Calculated properties

compound; space group; theory; result
CaIr2Si2; I4/mmm; DFT-r2SCAN; "plasma energy ħω_p 4.6 eV; r.m.s. band velocity at the Fermi level 0.73 ×10⁶ m/s; Fermi-level density of states g(EF) summed over spin 0.25 per eV per atom; electron-phonon coupling strength 0.21; transport electron-phonon coupling constant 0.22; phonon energy at which the cumulative transport electron-phonon coupling reaches half its total 20 meV"
half-Heusler LiInSn; F-43m; PBEsol with spin–orbit coupling; "plasma energy ħω_p 2.0 eV; r.m.s. band velocity at the Fermi level 0.76 ×10⁶ m/s; Fermi-level density of states g(EF) summed over spin 0.07 per eV per atom; electron-phonon coupling strength 0.07; transport electron-phonon coupling constant 0.07; phonon energy at which the cumulative transport electron-phonon coupling reaches half its total 11 meV"
Ti2Ge3Si; Pmma; DFT-r2SCAN; "plasma frequency along the a axis 3.5 eV; plasma energy ħω_p in the b direction 3.3 eV; Drude plasma energy ħω_p in the c direction 1.9 eV"
rhombohedral Y2Rh3Ga; R-3m; DFT-r2SCAN; "plasma energy ħω_p 3.9 eV; r.m.s. band velocity at the Fermi level 0.48 ×10⁶ m/s; Fermi-level density of states g(EF) summed over spin 0.44 per eV per atom; electron-phonon coupling strength 0.34; transport electron-phonon coupling constant 0.34; phonon energy at which the cumulative transport electron-phonon coupling reaches half its total 13 meV"
tetragonal MgPdAu2; P4/mmm; PBEsol with spin–orbit coupling; "plasma energy ħω_p 4.7 eV; r.m.s. band velocity at the Fermi level 0.84 ×10⁶ m/s; Fermi-level density of states g(EF) summed over spin 0.20 per eV per atom; electron-phonon coupling strength 0.13; transport electron-phonon coupling constant 0.13; phonon energy at which the cumulative transport electron-phonon coupling reaches half its total 11 meV"
orthorhombic Hf3C2N; Immm; DFT-r2SCAN; "plasma frequency along the a axis 5.8 eV; plasma energy ħω_p in the b direction 6.1 eV; Drude plasma energy ħω_p in the c direction 5.6 eV"
hexagonal CrNiAs; P-62m; DFT-PBEsol; "ωp for majority-spin electrons 1.7 eV; N(EF) for majority spin 0.60 per eV per atom; λep for majority-spin carriers 0.76; transport e-ph coupling strength of majority-spin electrons 0.73; plasma frequency of the minority-spin carriers 1.2 eV; minority-spin electronic density of states N_↓(EF) 0.12 per eV per atom"
orthorhombic ordered TiGa0.75Al0.25; Pmmm; DFT-r2SCAN; "plasma frequency along the a axis 5.2 eV; plasma energy ħω_p in the b direction 4.3 eV; Drude plasma energy ħω_p in the c direction 5.0 eV"